DFT results

Compound, Symmetry, Functional, Result
Mo3Se3Br, "R-3, No. 148", r2SCAN+rVV10, unit cell volume (hexagonal axes) 927.8 Å³; number of formula units Z 6
Li3SiF7, "Cm, No. 8", DFT-PBEsol, unit cell volume (Z = 2) 267.1 Å³; volume per atom 12.14 Å³
CsAsO2, "P3121, No. 152", SevenNet-0 (machine-learned potential), unit cell volume (Z = 3) 264.9 Å³; volume per atom 22.08 Å³
TlGaTe2, I4/mcm, DFT-PBE, unit cell volume (16 atoms) 518.1 Å³
Ge3Sn2SiN8, Pm, vdW-DF-C09, unit cell volume 189.8 Å³; number of formula units Z 1
Pd2Ni, P-3m1, DFT (r2SCAN), unit cell volume 41.58 Å³; number of formula units Z 1
Ge4Sn2STe5, "Cm, No. 8", DFT-PBEsol, unit cell volume 638.1 Å³; number of formula units Z 2
SbAs, R3m, DFT-PBE, "unit cell volume (hexagonal axes, 6 atoms) 161.0 Å³"
In4SeS3, "P1, No. 1", PBE+D3(BJ), unit cell volume 191.1 Å³; number of formula units Z 1; volume per atom 23.89 Å³
Hf2TaW2C5, C2/m, DFT (r2SCAN), unit cell volume 225.8 Å³; number of atoms in the cell 20; volume per atom 11.29 Å³
Sn3Si, "I-42d, No. 122", rVV10, unit cell volume 424.0 Å³; number of formula units Z 4; volume per atom 26.50 Å³
HfVMnOs, "F-43m, No. 216", DFT-PBE, unit cell volume (16 atoms) 235.6 Å³